First-principles data

Formula & Symmetry & Theory & Calculated bandgap energy [eV] \\
\hline
CoSeO4·H2O & C2/c & HSE06 & 4.44 \\